[DFT-r2SCAN] Mn-Bi compound Mn3Bi [Cmcm]: magnetic moment per atom = 0.00 μB/atom